Computed values

Crystal; Symmetry; Case; Method; Remark; 0–0 transition energy for electron capture starting from charge state -2 [eV]; dFC (electron capture, initial charge state -2) [eV]; ⟨ħω⟩ (e⁻ capture, initial q = -2) [meV]; Huang–Rhys factor S (lower bound, electron capture, q = -2); Classical ΔEb for nonradiative electron capture at charge -2 [eV]
monoclinic Al2As3K3; P2_1/m; point defect V(Al); r2SCAN+rVV10 with HSE06 band edges; further charges may be stable; 0.55; 0.36; 25; 14.4; 0.02